* ThAsTe (space group No. 129): r2SCAN+rVV10 total spin moment 0.00 μB per formula unit
* sodium manganese oxide (NaMn3O6) (space group No. 11): r2SCAN+U (remark: the magnetic order is undecided) total spin moment 10.0 μB per formula unit
* cesium sodium holmium fluoride (Cs2NaHoF6) (space group No. 225): PBE (remark: 4f moments left out) total spin moment 0.00 μB per formula unit
* cobalt metastannate (space group No. 148): PBEsol (remark: other calculations of this phase find no net moment) total spin moment 3.00 μB per formula unit